{"formula": "ordered KCl0.6Br0.4", "sg": "Immm, No. 71", "xc": "PET-OMat-S (machine-learned potential)", "unit cell volume (20 atoms) [Å³]": 692.7}
{"formula": "molybdenum dibromide (MoBr2)", "sg": "P21/c, No. 14", "xc": "r2SCAN+U+rVV10", "volume of the conventional unit cell [Å³]": 178.7, "number of formula units Z": 2}
{"formula": "NiFe", "sg": "Imma, No. 74", "xc": "SevenNet-0 (machine-learned potential)", "cell volume V (Z = 8) [Å³]": 181.0}
{"formula": "In5PAs3Sb", "sg": "Imm2, No. 44", "xc": "GGA-PBEsol", "cell volume [Å³]": 576.4, "number of formula units Z": 2, "volume per atom [Å³]": 28.82}
{"formula": "thorium oxide sulfide (ThOS)", "sg": "P4/nmm, No. 129", "xc": "r2SCAN+rVV10", "unit cell volume (Z = 2) [Å³]": 106.1}
{"formula": "HfWTi3C5", "sg": "R3m, No. 160", "xc": "r²SCAN", "unit cell volume (hexagonal axes, Z = 3) [Å³]": 319.5}
{"formula": "Ba3Rh7Si2", "sg": "R-3m, No. 166", "xc": "r²SCAN", "volume of the unit cell (hexagonal axes) [Å³]": 685.4, "number of formula units Z": 3}
{"formula": "Pb4Cd2Te3Se3", "sg": "C2", "xc": "HSE06", "conventional cell volume [Å³]": 731.3, "number of atoms in the cell": 24}
{"formula": "Pd6CdGa", "sg": "P-6m2", "xc": "r²SCAN", "unit cell volume [Å³]": 122.5, "number of atoms in the cell": 8}
{"formula": "ordered Ni3Sn0.5Ge0.5", "sg": "P4/mmm, No. 123", "xc": "r²SCAN", "unit cell volume (8 atoms) [Å³]": 94.32, "volume per atom [Å³]": 11.79}
{"formula": "Ca16RuSi7O32", "sg": "Cm", "xc": "r2SCAN0", "unit cell volume [Å³]": 1537, "number of atoms in the cell": 112}
{"formula": "Zn4S2SeTe", "sg": "Pm, No. 6", "xc": "r²SCAN", "volume of the unit cell [Å³]": 179.7, "number of formula units Z": 1}
{"formula": "Pd8Si2Bi", "sg": "C2/m, No. 12", "xc": "r²SCAN", "unit cell volume (22 atoms) [Å³]": 345.2}
{"formula": "InAl3As2N2", "sg": "C2, No. 5", "xc": "GGA-PBEsol", "cell volume [Å³]": 265.6, "number of atoms in the cell": 16}
{"formula": "Mg2Sc2Ti", "sg": "I4/mmm, No. 139", "xc": "GGA-PBEsol", "conventional cell volume [Å³]": 214.2, "number of atoms in the cell": 10}
{"formula": "TaVTe", "sg": "P4/nmm, No. 129", "xc": "r2SCAN+rVV10", "conventional cell volume (6 atoms) [Å³]": 121.2, "volume per atom [Å³]": 20.20}
{"formula": "In4SbAs3", "sg": "P3m1", "xc": "GGA-PBEsol", "volume of the conventional unit cell [Å³]": 236.4, "number of formula units Z": 1}
{"formula": "BaMgGa2Al2", "sg": "P-3m1, No. 164", "xc": "r²SCAN", "conventional cell volume [Å³]": 139.1, "number of atoms in the cell": 6}
{"formula": "Cd3Mg2S4Se", "sg": "R3m, No. 160", "xc": "r²SCAN", "unit cell volume (hexagonal axes) [Å³]": 748.6, "number of formula units Z": 3}
{"formula": "Ag2GeS2Te", "sg": "Cmc21, No. 36", "xc": "HSE06", "cell volume [Å³]": 611.4, "number of formula units Z": 4}
{"formula": "ZrZnPbAl", "sg": "Pmmm", "xc": "GAM", "unit cell volume (4 atoms) [Å³]": 79.51}
{"formula": "NiAgSn8", "sg": "C222, No. 21", "xc": "HSE06", "cell volume [Å³]": 481.8, "number of formula units Z": 2}
{"formula": "Ba2TiSnO6", "sg": "Amm2, No. 38", "xc": "rigid-ion Morse (force field)", "remark": "doubtful", "unit cell volume [Å³]": 268.8, "number of atoms in the cell": 20, "volume per atom [Å³]": 13.44}
{"formula": "Cu2MgIn2S5", "sg": "Cm, No. 8", "xc": "r²SCAN", "unit cell volume [Å³]": 430.4, "number of formula units Z": 2}
{"formula": "indium mononitride (InN)", "xc": "GGA-PBE", "volume of the unit cell (Z = 2) [Å³]": 64.37}
{"formula": "Ba3HfZrSnO9", "sg": "Amm2, No. 38", "xc": "GGA-PBE", "volume of the unit cell [Å³]": 445.5, "number of formula units Z": 2, "volume per atom [Å³]": 14.85}
{"formula": "FeOs", "sg": "P-6m2, No. 187", "xc": "r²SCAN", "unit cell volume (2 atoms) [Å³]": 26.08, "volume per atom [Å³]": 13.04}
{"formula": "Ta4Ga3Al", "sg": "Pmm2, No. 25", "xc": "MS-B86bl", "unit cell volume [Å³]": 130.0, "number of formula units Z": 1}
{"formula": "WNbS4", "sg": "P-6m2, No. 187", "xc": "rVV10", "conventional cell volume [Å³]": 115.8, "number of atoms in the cell": 6}
{"formula": "Sr3Lu2Ag2O5Se2", "sg": "I4/mmm, No. 139", "xc": "r2SCAN+D3(BJ)", "conventional cell volume [Å³]": 503.8, "number of formula units Z": 2}
{"formula": "SrCaYO3", "sg": "C2/m, No. 12", "xc": "GGA-PBEsol", "unit cell volume (24 atoms) [Å³]": 347.2}
{"formula": "HfZr2N3", "sg": "I4/mmm, No. 139", "xc": "PET-OMat-S (machine-learned potential)", "conventional cell volume [Å³]": 143.8, "number of formula units Z": 2}